Computed values

When Sn3As2S6 [P-3, no. 147] is calculated with HSE06, the volume of the conventional unit cell is 284.0 Å³, the number of atoms in the cell is 11 and the volume per atom is 25.82 Å³.
When NaCl-type rubidium bromide is calculated with WC, the volume of the conventional unit cell is 323.8 Å³, the number of formula units Z is 4 and the volume per atom is 40.48 Å³.
We ran MACE-MPA-0 (machine-learned potential) on ZrPtSi [F-43m, no. 216] and found that its volume of the conventional unit cell is 229.3 Å³ and its number of formula units Z is 4.
We ran HSE06 on ordered W0.75Mo0.25 [Pmm2, no. 25] and found that its volume of the conventional unit cell (8 atoms) is 127.5 Å³ and its volume per atom is 15.94 Å³.
When In2PAs [P-4m2, no. 115] is calculated with LAK, the volume of the conventional unit cell is 112.9 Å³ and the number of formula units Z is 1.
We ran PBEsol on CrCo3Rh5 [Imm2, no. 44] (remark: doubtful) and found that its volume of the conventional unit cell is 220.2 Å³ and its number of formula units Z is 2.
We ran PBEsol on WPt2Co [Cmmm, no. 65] and found that its volume of the conventional unit cell is 112.4 Å³ and its number of atoms in the cell is 8.
When CsCeCdSe3 [Cmcm, no. 63] is calculated with LDA, the volume of the conventional unit cell is 731.5 Å³ and the number of atoms in the cell is 24.